DFT results

NiCu2Al3 in P4/mmm / DFT (PBEsol) / bulk modulus K: 144 GPa
K4HF3 in Pm-3m / DFT (PBEsol) / E_form: -2.10 eV per atom
Lu4NH4 in P3m1 / r²SCAN+rVV10 / magnetization M: 0.00 Bohr magnetons per atom
TiTa2VC4 in P4/mmm / MACE-MPA-0 (machine-learned potential) (remark: without LO-TO splitting) / maximum zone-center phonon frequency (no LO-TO splitting): 599 cm⁻¹
Zr2PCl2 in P-3m1 / optB86b-vdW / magnetization M: 0.00 Bohr magnetons per atom
lithium magnesium germanate in C2221 / DD-r²SCANH with spin-orbit coupling / smallest vertical gap relative to the band gap Eg, both from DD-r2SCANH: 0.00 eV
TaAs2 in I4/mmm / DFT-LDA (remark: doubtful: it includes the strain energy of another functional's geometry) / E_form: -0.33 eV per atom
EuPt2Sb2 in P4/nmm / r2SCAN meta-GGA / magnetization M: 0.00 Bohr magnetons per atom
CoAlV2O8 in P2 / r2SCAN meta-GGA / E_form: -2.37 eV per atom
1T-PtS2 in P-3m1 / r²SCAN+rVV10 / theoretical density: 7.68 g/cm³ / ΔE vs. competing phases: -99 meV atom⁻¹ / cohesive energy: 4.54 eV per atom [measured: density = 7.85 g/cm³ (300 K), cohesive energy = 4.25 eV per atom (heats of formation)]
MnOs in Pnma / DFT (PBE) / theoretical density: 16.10 g/cm³ / ΔE vs. competing phases: 1 meV atom⁻¹ / cohesive energy: 6.17 eV per atom / N(EF): 1.01 per eV per atom
Na13Zn4As3 in P3m1 / DFT (PBE) / E_form: -0.24 eV per atom
CaNiAsH in P3m1 / r2SCAN meta-GGA / line resistivity at 8 nm linewidth and 300 K (square cross-section, r2SCAN): 21.6 μΩ cm
BP grown at 1100 °C (anion share 0) with Si at a doping level of 10^19.9 cm⁻³ / r²SCAN / log₁₀ of the valence-band hole concentration in cm⁻³: 19.90 / EA − EV: 0.0762 eV / log₁₀(solubility/cm⁻³): 19.48 / supersaturation expressed as a chemical potential difference: 0.229 eV
AlB3N2P2 in Cm, two-dimensional crystal, 2L / PBE+D3(BJ) / energy of cleavage: 0.40 J/m2
LaPd2Ge2 in I4/mmm / PET-OMAD-S (machine-learned potential) / volume per atom: 18.9 Å³ per atom
VTcBr4Cl2 in C2 / r²SCAN+U / largest atom-resolved magnetic moment: 2.39 μB / magnetization: 0.00 T / energy of the lowest non-ferromagnetic order relative to the ferromagnetic state: -33 meV per magnetic atom
Tl7Mn2F11 in C2/m / r²SCAN+U / volume per atom: 18.5 Å³ per atom
InAlSiS4 in I222 / r²SCAN with independent particles and HSE06's gap, at 589 nm / birefringence at 589 nm (if below the direct band gap): 0.020 / refractive index n at 589 nm (below the direct band gap): 2.36
YbGaSn in P63/mmc / r2SCAN meta-GGA / E_form: -0.60 eV per atom
LuMgBC2 in C2/m / r2SCAN meta-GGA / magnetization M: 0.00 Bohr magnetons per atom
VCoB in Pnma / DFT (PBE) / theoretical density: 7.03 g/cm³ / ΔE vs. competing phases: 19 meV atom⁻¹ / cohesive energy: 6.10 eV per atom / N(EF): 0.97 per eV per atom
B1 barium monosulfide, biaxial ε∥ = +0.8%, (001) plane / DFT (PBEsol) / lowest optical phonon frequency at Γ (imaginary shown as negative): 137.1 cm⁻¹ / isotropic average of the lattice thermal conductivity tensor at room temperature: 6.289 W/(m K) / 300 K lattice thermal conductivity (LTC) transverse to the c axis: 6.031 W/(m K) / c-axis phonon thermal conductivity κph at room temperature: 6.807 W/(m K) / average κL at room temperature (isotopically pure): 6.318 W/(m K)
Mn2F5 in C2/c / r²SCAN+rVV10 / E_form: -2.89 eV per atom